tetragonal Pd$_2$GeSi [P4mm] was studied in PET-OMat-S (machine-learned potential), where its unit cell volume equals 61.14 Å³, its number of formula units Z equals 1 and its volume per atom equals 15.29 Å³.

tetragonal hafnium titanate (HfTiO$_4$) [P$\bar{4}$m2] was studied in r2SCAN, where its cell volume (6 atoms) equals 62.35 Å³.

monoclinic CaLaAlGeN$_4$ [P2$_1$] was studied in HSE06, where its volume of the conventional unit cell (Z = 2) equals 216.2 Å³.

Hf3Nb3Ir2 [Pmm2] was studied in PET-OMat-S (machine-learned potential), where its conventional cell volume equals 146.8 Å³ and its number of atoms in the cell equals 8.

Within r2SCAN, hexagonal Hg$_3$AsS$_4$Cl [P6$_3$mc] is found to have a unit-cell volume (Z = 2) of 452.5 Å³ and a volume per atom of 25.14 Å³.

Within PET-OMAD-S (machine-learned potential), α-magnesium pyrovanadate [P2$_1$/c] is found to have a cell volume (Z = 4) of 515.4 Å³.

Within r2SCAN, tetragonal platinum zinc germanide (Pt$_4$Zn$_3$Ge$_5$) [P$\bar{4}$m2] is found to have a unit-cell volume (Z = 1) of 211.8 Å³.

Within PBEsol, tetragonal Ta-W-Ti compound TaW$_5$Ti$_2$ [I4/mmm] is found to have a unit cell volume (Z = 2) of 252.4 Å³.

ThOBr [P4/nmm] was studied in r²SCAN+rVV10, where its cell volume equals 127.1 Å³, its number of formula units Z equals 2 and its volume per atom equals 21.18 Å³.

Within r²SCAN+rVV10, orthorhombic CuPbSeTe [Amm2] is found to have a conventional cell volume of 202.8 Å³ and a number of atoms in the cell of 8.

θ-tantalum nitride [P$\bar{6}$m2] was studied in SevenNet-0 (machine-learned potential), where its conventional cell volume equals 21.89 Å³ and its number of formula units Z equals 1.

Within revPBE+D3(BJ), CdZnTe2 [R3m] is found to have a cell volume (hexagonal axes) of 371.0 Å³ and a number of atoms in the cell of 12.

trigonal V$_2$W$_4$C$_3$N$_3$ [P3m1] was studied in PBEsol, where its cell volume V equals 116.6 Å³, its number of formula units Z equals 1 and its volume per atom equals 9.717 Å³.

Within r2SCAN, rhombohedral cadmium hafnate (CdHfO$_3$) [R3c] is found to have a unit cell volume (hexagonal axes, 30 atoms) of 383.0 Å³ and a volume per atom of 12.77 Å³.

orthorhombic NiNbPAs [Pnma] was studied in PBE, where its cell volume equals 236.5 Å³ and its number of atoms in the cell equals 16.

BaPtTeSe6 [P312] was studied in r2SCAN, where its unit cell volume (Z = 1) equals 274.9 Å³.

Within r2SCAN, hexagonal Sc-Cu-Zn compound ScCu$_2$Zn$_9$ [P6/mmm] is found to have a unit cell volume (Z = 1) of 172.3 Å³.

Within r²SCAN+U, monoclinic La$_2$NiGeO$_6$ [P2$_1$/c] is found to have a cell volume of 236.0 Å³ and a number of atoms in the cell of 20.

orthorhombic BeZnCd$_2$SeTe$_3$ [Amm2] was studied in HISS+SOC, where its cell volume V equals 451.7 Å³ and its number of atoms in the cell equals 16.

Within r2SCAN, cubic Ni-Al-Sn compound Ni$_6$AlSn [Fm$\bar{3}$m] is found to have a volume of the unit cell of 377.3 Å³, a number of formula units Z of 4 and a volume per atom of 11.79 Å³.

hexagonal zinc platinum gallium silicide (Zn$_4$Pt$_2$GaSi) [P$\bar{6}$m2] was studied in r²SCAN+rVV10+SOC, where its unit-cell volume equals 120.9 Å³, its number of formula units Z equals 1 and its volume per atom equals 15.11 Å³.

Within PBE, orthorhombic CsCaBr$_2$Cl [Imma] is found to have a unit cell volume (Z = 4) of 723.8 Å³.

tetragonal lithium magnesium phosphide (LiMg$_2$P$_2$) [I4/mmm] was studied in r2SCAN, where its cell volume V equals 198.5 Å³, its number of formula units Z equals 2 and its volume per atom equals 19.85 Å³.

cubic strontium plumbate (SrPbO$_3$) [Pm$\bar{3}$m] was studied in PBE, where its conventional cell volume equals 78.94 Å³, its number of formula units Z equals 1 and its volume per atom equals 15.79 Å³.